1. tetragonal HgAg2GeSe4 (space group I-4, tetragonal): r2SCANh total spin moment 0.00 μB/formula unit
2. ZrCuSiAs-type ZnLaAsO: HSE06 net magnetisation per formula unit 0.00 μB
3. WNbFe (space group Imma): HSE06 (remark: another spin order may be lower) net magnetic moment 2.33 μB/formula unit
4. C14 Fe2Ta: PBE0 net magnetic moment 4.91 μB per formula unit
5. trigonal MnPt2Se3 (space group P-3m1, trigonal): r²SCAN (remark: another spin order may be lower) magnetic moment 4.56 μB/formula unit
6. orthorhombic Ni4La3P4 (space group Immm, orthorhombic): r²SCAN total magnetic moment 0.00 μB per formula unit
7. monoclinic IrOsMo (space group P2/m, monoclinic): r²SCAN magnetic moment per formula unit 0.00 μB
8. Zn3MoN4 (space group Pmn21): r²SCAN magnetic moment 0.00 μB/formula unit